DFT results

r2SCAN+rVV10 run on As2LiLuZn [P3m1] finished: total magnetic moment per formula unit = 0.00 μB
DFT (r2SCAN) run on LuRbSe2 [P63/mmc] finished: magnetic moment per formula unit = 0.00 μB
DFT (r2SCAN) run on Al2O6W [P42/mnm] finished: magnetic moment per formula unit = 0.00 μB
DFT (r2SCAN) run on CeCoGe3 [I4mm] finished: magnetic moment per formula unit = 0.00 μB
DFT (LDA) run on PtSe10Sn2V2 [Cm] (remark: another spin order may be lower) finished: net moment per formula unit = 1.73 μB
r2SCANh run on LiCuMg28Al2O32 [Cmmm] finished: net magnetic moment = 0.00 μB per formula unit
PBE0 run on MgO5V2 [Cmcm] finished: net magnetic moment per f.u. = 0.00 μB
HISS run on CeHg [Pm-3m] (remark: other calculations of this phase find no net moment) finished: magnetic moment = 1.43 μB/formula unit
DFT (r2SCAN) run on Ti3W4C7 [R-3m] finished: total magnetic moment = 0.00 μB per formula unit
DFT (r2SCAN) run on CsAg2F5 [P-1] finished: total spin moment = 0.00 μB/formula unit
DFT (r2SCAN) run on Ni3PdSi4 [P21/m] finished: magnetic moment per formula unit = 0.00 μB
DFT (r2SCAN) run on C4Ca2N4Ru [P-1] (remark: the magnetic order is undecided) finished: magnetic moment per formula unit = 0.06 μB
DFT (r2SCAN) run on GaHf3Mn2N [Imma] (remark: the magnetic order is undecided) finished: magnetic moment = 0.00 μB per formula unit
DFT (r2SCAN) run on CrTiN2 [I41/amd] finished: total magnetic moment = 2.2 μB/formula unit
r2SCAN+rVV10 run on NbRb3Te4 [Pnma] finished: total magnetic moment per formula unit = 0.00 μB
DFT (r2SCAN) run on Ge2HgO5 [P-1] finished: total spin moment per formula unit = 0.00 μB
rVV10 run on cubic vanadium mononitride (remark: in its own antiferromagnetic order) finished: magnetic moment = 0.00 μB/formula unit
DFT (r2SCAN) run on B6Co8Ni13Sb2 [Fm-3m] finished: total spin moment per formula unit = 8.40 μB
DFT (LDA) run on CaCuMnGe2 [I-4m2] (remark: other calculations of this phase find no net moment) finished: magnetic moment per formula unit = 2.28 μB
r2SCAN+rVV10 run on BiInS2 [P63/mcm] finished: total magnetic moment = 0.00 μB/formula unit
RPBE run on monoclinic tungsten violet oxide finished: net magnetic moment = 0.00 μB per formula unit
DFT (r2SCAN) run on Mn5Rh2 [C2/m] finished: total magnetic moment per formula unit = 0.00 μB
r2SCAN+rVV10 run on iridium trifluoride [R-3c] finished: total magnetic moment per formula unit = 0.00 μB
DFT (r2SCAN) run on BaIrOsO6 [Imma] finished: total magnetization = 0.00 μB per formula unit
DFT (r2SCAN) run on TiNb2Sn [P42/mmc] finished: net magnetic moment per f.u. = 1.29 μB
DFT (PBE) run on Cr2Ge6MgNi4 [Cmmm] finished: net moment per formula unit = 0.00 μB
DFT (r2SCAN) run on Ga8GeO14 [Pmc21] finished: net moment per formula unit = 0.00 μB
DFT (PBEsol) run on Li2RuSi [I4/mmm] finished: total spin moment per formula unit = 0.00 μB
DFT (PBEsol) run on MnNb2Ru3 [P4/mmm] (remark: not the ground state) finished: total spin moment = 4.27 μB/formula unit
DFT (r2SCAN) run on BaAgO2 [P4/mmm] finished: total magnetic moment = 0.00 μB/formula unit
r2SCAN+rVV10 run on STeV [R-3m] finished: total magnetization = 0.00 μB per formula unit
r2SCAN+U run on Cs2CuF6Mn [I4/mmm] (remark: the magnetic order is undecided) finished: net magnetic moment = 4.0 μB/formula unit